Computed values

When Bi2Ir3Ta3 in Cm is calculated with PET-MAD, harmonic, on a structure that the potential relaxed and DFT didn't, the MLIP ratio of the top to the bottom of the first phonon gap (1 if gapless) is 1, the zero-point vibrational energy (ZPVE) from a machine-learning interatomic potential is 19.6 meV atom⁻¹ and the MLIP vibrational entropy S_vib at 298 K is 360.8 J/(mol K).
When MnScGe in P-62m is calculated with r²SCAN, the phonon entropy Sph(50 K) is 5.7 J/(mol K), the phonon entropy Sph(100 K) is 25.8 J/(mol K), the phonon entropy Sph(200 K) is 64.2 J/(mol K), the phonon entropy Sph(298 K) is 91.2 J/(mol K), the phonon entropy Sph(600 K) is 141.6 J/(mol K) and the phonon entropy Sph(1000 K) is 179.4 J/(mol K).
When Ni7ZnP2 in I4/mmm is calculated with r²SCAN, the hull distance is 21 meV atom⁻¹, the cohesive energy is 4.47 eV/atom, the total density of states (TDOS) at EF is 0.50 per eV per atom, the band-structure Sommerfeld coefficient γ_band is 11.8 mJ/(mol K²) and the ρ_calc is 7.85 g cm⁻³.
When Cr2WV in F-43m is calculated with r²SCAN, the hull distance is 141 meV atom⁻¹, the cohesive energy is 4.80 eV/atom, the total density of states (TDOS) at EF is 0.78 per eV per atom, the band-structure Sommerfeld coefficient γ_band is 7.36 mJ/(mol K²), the ρ_calc is 10.5 g cm⁻³ and the heat of formation with spin-orbit effects included is 0.107 eV/atom.
We ran r2SCAN, harmonic, at constant volume on Zn4KP3 in R-3m and found that its r2SCAN harmonic phonon heat capacity at 298 K is 184.8 J/(mol K).
When In6Mn6Sc in Immm is calculated with r²SCAN, the hull distance is 21 meV atom⁻¹, the cohesive energy is 3.03 eV/atom, the total density of states (TDOS) at EF is 0.52 per eV per atom, the band-structure Sommerfeld coefficient γ_band is 16.0 mJ/(mol K²) and the ρ_calc is 6.99 g cm⁻³.
When Ta4MnS8 in P63/mmc is calculated with r²SCAN, the phonon entropy Sph(50 K) is 27 J/(mol K), the phonon entropy Sph(100 K) is 94 J/(mol K), the phonon entropy Sph(200 K) is 229 J/(mol K), the phonon entropy Sph(298 K) is 335 J/(mol K), the phonon entropy Sph(600 K) is 547 J/(mol K) and the phonon entropy Sph(1000 K) is 710 J/(mol K).
We ran PBEsol+DMFT on AgPt2PdO6 in Cmmm ((001) in-plane biaxial strain of +0.8%) and found that its electronic specific-heat coefficient γ is 13.88 mJ/(mol K²).
We ran r²SCAN on Al3Ni12Si in P4/mmm and found that its hull distance is 2 meV atom⁻¹, its cohesive energy is 4.88 eV/atom, its total density of states (TDOS) at EF is 0.60 per eV per atom, its band-structure Sommerfeld coefficient γ_band is 22.7 mJ/(mol K²) and its ρ_calc is 7.80 g cm⁻³.
We ran r2SCAN, harmonic, at constant volume on Zr3AlC2 MAX phase in P63/mmc and found that its r2SCAN harmonic phonon heat capacity at 298 K is 120.6 J/(mol K).
We ran r²SCAN on BeSiAsP in I212121 and found that its phonon entropy Sph(50 K) is 3.6 J/(mol K), its phonon entropy Sph(100 K) is 17.2 J/(mol K), its phonon entropy Sph(200 K) is 48.8 J/(mol K), its phonon entropy Sph(298 K) is 77.2 J/(mol K), its phonon entropy Sph(600 K) is 138.0 J/(mol K) and its phonon entropy Sph(1000 K) is 186.8 J/(mol K).
We ran PBEsol+DMFT on TaTcIrAl in P4/nmm and found that its electronic specific-heat coefficient γ is 2.120 mJ/(mol K²).
We ran r²SCAN on KAg2F6 in P4/mmm and found that its hull distance is 36 meV atom⁻¹, its cohesive energy is 3.01 eV/atom, its total density of states (TDOS) at EF is 0.29 per eV per atom, its band-structure Sommerfeld coefficient γ_band is 6.21 mJ/(mol K²) and its ρ_calc is 4.15 g cm⁻³.
We ran r²SCAN on MnPd5Zn4 in P4/mmm and found that its hull distance is 2 meV atom⁻¹, its cohesive energy is 3.54 eV/atom, its total density of states (TDOS) at EF is 0.23 per eV per atom, its band-structure Sommerfeld coefficient γ_band is 5.4 mJ/(mol K²) and its ρ_calc is 9.99 g cm⁻³.
When RuW2Ta in F-43m is calculated with PET-OMAD-S (machine-learned potential), the lowest zone-center optical phonon frequency (negative if imaginary) is 132.8 1/cm, the mean coefficient of linear thermal expansion at T = 300 K is 6.257 ×10⁻⁶ K⁻¹, the thermodynamic Grüneisen parameter γth at 300 K is 2.019, the isobaric heat capacity at 300 K is 96.64 J/(mol K) and the S(298.15 K) is 141.12 J/(mol K).
We ran r²SCAN on Rh2FeCr in Pmmm and found that its cohesive energy is 4.92 eV/atom, its total density of states (TDOS) at EF is 0.57 per eV per atom, its band-structure Sommerfeld coefficient γ_band is 5.40 mJ/(mol K²) and its ρ_calc is 9.83 g cm⁻³.
When CuTaZr in P4/nmm is calculated with r²SCAN, the hull distance is 65 meV atom⁻¹, the cohesive energy is 5.89 eV/atom, the total density of states (TDOS) at EF is 0.86 per eV per atom, the band-structure Sommerfeld coefficient γ_band is 6.12 mJ/(mol K²), the ρ_calc is 10.62 g cm⁻³ and the heat of formation with spin-orbit effects included is -0.047 eV/atom.
We ran r2SCAN+rVV10 on Fr3MoS4 in Pmmn and found that its hull distance is 0.0 meV atom⁻¹, its total density of states (TDOS) at EF is 0.40 per eV per atom, its band-structure Sommerfeld coefficient γ_band is 7.52 mJ/(mol K²), its ρ_calc is 5.16 g cm⁻³ and its heat of formation with spin-orbit effects included is -1.173 eV/atom.
When Pt2Zr4O in Fd-3m is calculated with r²SCAN, the hull distance is 12 meV atom⁻¹, the cohesive energy is 6.82 eV/atom, the total density of states (TDOS) at EF is 0.81 per eV per atom, the band-structure Sommerfeld coefficient γ_band is 13.44 mJ/(mol K²), the ρ_calc is 10.41 g cm⁻³ and the heat of formation with spin-orbit effects included is -1.539 eV/atom.
We ran PBEsol+DMFT on dichromium carbide (Cr2C) in Fddd and found that its electronic specific-heat coefficient γ is 5.661 mJ/(mol K²).
We ran r²SCAN on MgBiSr2O6 in P21/c and found that its hull distance is 87 meV atom⁻¹, its cohesive energy is 4.63 eV/atom, its total density of states (TDOS) at EF is 0.59 per eV per atom, its band-structure Sommerfeld coefficient γ_band is 14.0 mJ/(mol K²), its ρ_calc is 6.17 g cm⁻³ and its heat of formation with spin-orbit effects included is -2.119 eV/atom.
When Al2CoSc in Cmcm is calculated with r²SCAN, the hull distance is 29 meV atom⁻¹, the cohesive energy is 4.49 eV/atom, the total density of states (TDOS) at EF is 0.68 per eV per atom, the band-structure Sommerfeld coefficient γ_band is 6.44 mJ/(mol K²) and the ρ_calc is 4.17 g cm⁻³.
We ran r²SCAN on Cu2PdMn in P4/mmm and found that its hull distance is 57 meV atom⁻¹, its cohesive energy is 3.99 eV/atom, its total density of states (TDOS) at EF is 0.22 per eV per atom, its band-structure Sommerfeld coefficient γ_band is 2.04 mJ/(mol K²) and its ρ_calc is 9.06 g cm⁻³.
We ran r²SCAN on the Ag3Sn-based alloy with site fractions of 5/18 Fe on the Ag sublattice and 3/6 Sb on the Sn sublattice (remark: it fails the test of stability) and found that its volume change on formation from the elements is -5.88 %, its formation energy (E_form) is 0.1628 eV/atom and its signed distance to the convex hull of competing phases (negative if stable) is 0.1728 eV/atom.
We ran r²SCAN on Zr4TiGa3 in Pmm2 and found that its hull distance is 112 meV atom⁻¹, its cohesive energy is 4.97 eV/atom, its total density of states (TDOS) at EF is 0.82 per eV per atom, its band-structure Sommerfeld coefficient γ_band is 15.44 mJ/(mol K²) and its ρ_calc is 6.58 g cm⁻³.
When WTiAs in P-62m is calculated with PBEsol+DMFT, the electronic specific-heat coefficient γ is 2.421 mJ/(mol K²).
We ran r²SCAN on MgY4Ge4 in Pnma and found that its hull distance is 3 meV atom⁻¹, its cohesive energy is 4.67 eV/atom, its total density of states (TDOS) at EF is 0.47 per eV per atom, its band-structure Sommerfeld coefficient γ_band is 9.90 mJ/(mol K²) and its ρ_calc is 5.45 g cm⁻³.
When ZrSiTe in P4/nmm is calculated with r2SCAN+rVV10, the CV,m at 50 K is 17.1 J/(mol K), the CV,m at 100 K is 42.3 J/(mol K), the CV,m at 200 K is 63.0 J/(mol K), the CV,m at 298 K is 69.0 J/(mol K), the CV,m at 600 K is 73.2 J/(mol K) and the CV,m at 1000 K is 74.4 J/(mol K).
We ran r²SCAN on SnCuZr in P63mc and found that its hull distance is 9 meV atom⁻¹, its cohesive energy is 4.71 eV/atom, its total density of states (TDOS) at EF is 0.39 per eV per atom, its band-structure Sommerfeld coefficient γ_band is 2.76 mJ/(mol K²), its ρ_calc is 8.06 g cm⁻³ and its heat of formation with spin-orbit effects included is -0.424 eV/atom.
We ran r2SCAN+rVV10 on melt-quenched amorphous (ZnO)0.784(In2O3)0.136(WO3)0.08 (remark: a learned potential made the glass) and found that its vibrational entropy at 300 K is 2.81 k_B per atom and its ZPE is 59.7 meV atom⁻¹.
We ran PBEsol+DMFT on Pt2CoHf in I4/mmm and found that its electronic specific-heat coefficient γ is 60.00 mJ/(mol K²).
We ran r²SCAN on BiInAu2 in R-3m and found that its hull distance is 70 meV atom⁻¹, its cohesive energy is 2.97 eV/atom, its total density of states (TDOS) at EF is 0.43 per eV per atom, its band-structure Sommerfeld coefficient γ_band is 4.08 mJ/(mol K²), its ρ_calc is 12.42 g cm⁻³ and its heat of formation with spin-orbit effects included is -0.061 eV/atom.